{"compound": "La3Pt2Si", "space_group": "Cmcm", "method": "r²SCAN", "unit cell volume (Z = 4) [Å³]": 620.6, "volume per atom [Å³]": 25.86}
{"compound": "Hf4TeO10", "space_group": "P-1", "method": "r²SCAN", "unit cell volume (30 atoms) [Å³]": 370.5, "volume per atom [Å³]": 12.35}
{"compound": "AgPtCu4", "space_group": "F-43m", "method": "PET-OMAD-S (machine-learned potential)", "unit cell volume [Å³]": 305.6, "number of formula units Z": 4, "volume per atom [Å³]": 12.73}
{"compound": "ZnMgGeSe4", "space_group": "I-4", "method": "r²SCAN", "unit cell volume (14 atoms) [Å³]": 351.6}
{"compound": "Ag2SnSSe2", "space_group": "Cmc21", "method": "HSE", "unit cell volume [Å³]": 646.2, "number of atoms in the cell": 24}
{"compound": "xenotime-type lutetium(III) phosphate", "method": "r²SCAN", "unit cell volume (Z = 4) [Å³]": 275.0, "volume per atom [Å³]": 11.46}
{"compound": "ScSeF", "space_group": "P4/nmm", "method": "SCAN+rVV10", "unit cell volume (6 atoms) [Å³]": 90.30}
{"compound": "RbLiO", "space_group": "P4/nmm", "method": "optB86b-vdW", "unit cell volume (6 atoms) [Å³]": 91.74}
{"compound": "Sc4YN5", "space_group": "I4/m", "method": "GGA-PBEsol", "unit cell volume [Å³]": 236.8, "number of formula units Z": 2, "volume per atom [Å³]": 11.84}
{"compound": "Cu2SbS4", "space_group": "P-3m1", "method": "r²SCAN", "unit cell volume (7 atoms) [Å³]": 139.2, "volume per atom [Å³]": 19.88}
{"compound": "Rh5Cr", "space_group": "Cmmm", "method": "GGA-PBEsol", "unit cell volume [Å³]": 158.2, "number of formula units Z": 2, "volume per atom [Å³]": 13.18}
{"compound": "PbBiCuTeSe2", "space_group": "Pnma", "method": "HSE", "unit cell volume [Å³]": 654.5, "number of atoms in the cell": 24}
{"compound": "Cu2AgAu", "space_group": "P2/m", "method": "GGA-PBEsol", "unit cell volume (4 atoms) [Å³]": 57.35}
{"compound": "BiAl3Te6", "space_group": "P-31m", "method": "r2SCAN+rVV10", "unit cell volume [Å³]": 664.4, "number of atoms in the cell": 20}
{"compound": "RuNi2Si6", "space_group": "I4/mmm", "method": "GGA-PBE", "unit cell volume (Z = 2) [Å³]": 251.4}
{"compound": "TaW3", "space_group": "P4/mmm", "method": "LAK", "unit cell volume (4 atoms) [Å³]": 67.80}
{"compound": "HgCuAgSiS4", "space_group": "I-4", "method": "r²SCAN", "unit cell volume [Å³]": 331.2, "number of formula units Z": 2}
{"compound": "Be2ZnHg5S8", "space_group": "C2", "method": "SG4", "unit cell volume [Å³]": 674.9, "number of atoms in the cell": 32}
{"compound": "MgLa4OS6", "space_group": "P63mc", "method": "GGA-PBE", "unit cell volume (24 atoms) [Å³]": 540.5}
{"compound": "TiCl2F", "space_group": "P42/mmc", "method": "r2SCAN+U", "unit cell volume (Z = 2) [Å³]": 173.3, "volume per atom [Å³]": 21.66}
{"compound": "SrPbF5", "space_group": "Cmcm", "method": "r²SCAN", "unit cell volume [Å³]": 801.4, "number of formula units Z": 8}
{"compound": "AlInSrS4", "space_group": "P4/nbm", "method": "HSE", "unit cell volume [Å³]": 358.3, "number of formula units Z": 2}
{"compound": "Zr6CSb", "space_group": "R-3", "method": "HISS+SOC", "unit cell volume (hexagonal axes) [Å³]": 500.1, "number of atoms in the cell": 24, "volume per atom [Å³]": 20.84}
{"compound": "Co2Na4Rb2O5", "space_group": "P42/mnm", "method": "r2SCAN+rVV10", "unit cell volume (Z = 2) [Å³]": 408.5}